Calculated properties

HfTiTaPd (P4mm, #99) was studied in PBEsol+DMFT, where its electronic heat capacity coefficient γ equals 9.664 mJ/(mol K²).
a (110)-oriented VRuCoGa surface (F-43m, #216) (film 6.2 angstroms in thickness) was studied in PBEsol+DMFT, where its electronic heat capacity coefficient γ equals 7.236 mJ/(mol K²).
MgTa3B8 (P6/mmm, #191) was studied in r²SCAN, where its energy above hull equals 81 meV/atom, its cohesive energy equals 6.86 eV/atom, its states at Fermi level equals 0.24 per eV per atom, its unenhanced Sommerfeld coefficient equals 6.7 mJ/(mol K²), its density equals 9.78 g/cm³ and its formation energy with spin-orbit coupling equals -0.599 eV/atom.
Pt5Cu6 (P1) was studied in r²SCAN, where its energy above hull equals 45 meV/atom, its cohesive energy equals 4.84 eV/atom, its states at Fermi level equals 0.58 per eV per atom, its unenhanced Sommerfeld coefficient equals 15.1 mJ/(mol K²), its density equals 15.29 g/cm³ and its formation energy with spin-orbit coupling equals -0.125 eV/atom.
Ca3Ag4Au4 (Immm, #71) was studied in r²SCAN, where its energy above hull equals 53 meV/atom, its cohesive energy equals 3.33 eV/atom, its states at Fermi level equals 0.33 per eV per atom, its unenhanced Sommerfeld coefficient equals 8.6 mJ/(mol K²), its density equals 9.07 g/cm³ and its formation energy with spin-orbit coupling equals -0.474 eV/atom.
Within r²SCAN, perovskite CaRhO3 is found to have an energy above hull of 25 meV/atom, a cohesive energy of 5.10 eV/atom, a states at Fermi level of 0.35 per eV per atom, an unenhanced Sommerfeld coefficient of 4.10 mJ/(mol K²) and a density of 5.63 g/cm³.
Within r2SCAN+rVV10, K2NiCrSe4 (Fddd, #70) is found to have an energy above hull of 99 meV/atom, a cohesive energy of 3.51 eV/atom, a states at Fermi level of 0.39 per eV per atom, an unenhanced Sommerfeld coefficient of 7.36 mJ/(mol K²) and a density of 4.06 g/cm³.
Within r²SCAN, Ac2Fe3CoSi4 (P-4m2, #115) is found to have an energy above hull of 42 meV/atom, a cohesive energy of 4.87 eV/atom, a states at Fermi level of 0.52 per eV per atom, an unenhanced Sommerfeld coefficient of 12.2 mJ/(mol K²), a density of 7.26 g/cm³ and a formation energy with spin-orbit coupling of -0.428 eV/atom.
LaCoZr2N4 (Cmcm, #63) was studied in r²SCAN, where its energy above hull equals 0.0 meV/atom, its cohesive energy equals 6.40 eV/atom, its states at Fermi level equals 0.17 per eV per atom, its unenhanced Sommerfeld coefficient equals 3.20 mJ/(mol K²) and its density equals 7.07 g/cm³.
Within r²SCAN, MgNi2Zn3 (P6/mmm) is found to have an energy above hull of 44 meV/atom, a cohesive energy of 2.78 eV/atom, a states at Fermi level of 0.51 per eV per atom, an unenhanced Sommerfeld coefficient of 7.14 mJ/(mol K²) and a density of 6.56 g/cm³.
Within r²SCAN, LaMg6Ni6 (Immm, #71) is found to have an energy above hull of 73 meV/atom, a cohesive energy of 3.34 eV/atom, a states at Fermi level of 0.46 per eV per atom, an unenhanced Sommerfeld coefficient of 14.3 mJ/(mol K²) and a density of 5.19 g/cm³.
Hf2WSi2 (P4/mbm, #127) was studied in r²SCAN, where its energy above hull equals 0.0 meV/atom, its cohesive energy equals 6.75 eV/atom, its states at Fermi level equals 0.25 per eV per atom, its unenhanced Sommerfeld coefficient equals 2.90 mJ/(mol K²), its density equals 12.01 g/cm³ and its formation energy with spin-orbit coupling equals -0.750 eV/atom.